DFT results

| formula | space group | system | theory | calculated band gap [eV] | experimental value |
|---|---|---|---|---|---|
| Hg2SnS | P21/m | - | r2SCAN+rVV10 | 0.00 | - |
| BaSrRu4Ge2AsP | Amm2 | - | PBEsol+DMFT | 0.00 | - |
| C10H8ClN | Pca21 | - | HSE06 | 3.83 | - |
| LiMnPaSe4 | Imma | - | HSE06 | 1.75 | - |
| Mg2Sn4BiAs3 | Cm | - | HSE06 | 0.00 | - |
| Cs3HgBr5 | Pnma | - | HSE06 | 3.62 | - |
| ZnCrVO4 | Imma | - | HSE06 | 2.56 | - |
| BAs0.969N0.031 | F-43m | random-alloy phase | HSE06 | 1.88 | - |
| SiO2 | P6222 | - | HSE06 | 7.50 | SiO2 (phase not stated): band gap 9.0 eV (300 K) |
| ZrTi2Te6 | P-31m | - | HSE06+D3(BJ) | 0.00 | - |
| SrPbGeO4 | P212121 | - | HSE06 | 4.78 | - |
| MnV3(PO4)4 | Pm | - | r2SCAN+U | 0.14 | - |
| GeGaAsSe | P3m1 | - | r2SCANh | 1.24 | - |
| Bi1.267As0.733Te3 | R-3m | random-alloy phase | HSE06 | 0.86 | - |
| Nb2Ga | I4/mcm | - | r²SCAN | 0.00 | - |
| PbO | I4/mmm | - | HSE06 | 2.81 | PbO (tetragonal, P4/nmm): band gap 1.9 eV (indirect) |
| Al5P2As3 | I-4m2 | - | r²SCAN | 1.77 | - |
| Sr3Mg7Ge4 | C2/m | - | r²SCAN | 0.00 | - |
| TaB | Cmcm | +1.6% biaxial strain in the (001) plane | HSEsol | 0.00 | unstrained TaB (Cmcm): band gap 0 eV (a metal, no gap) |
| La5NiFe4O15 | C2/m | - | HSE06 | 0.05 | - |
| Sc2NiZnC | P4/mmm | - | r²SCAN | 0.00 | - |
| Sr2YAgSe4 | P2/m | at 8 GPa | vdW-DF-cx | 0.32 | - |
| CdInSbTe | R3m | - | HSE06 | 0.74 | - |
| BiAlO3 | Pmc21 | - | r²SCAN | 2.50 | - |